Computed values

[DFT-r2SCAN] Cs4Mg3F10 (001) (Cmce): surface formation energy = 0.44 J/m2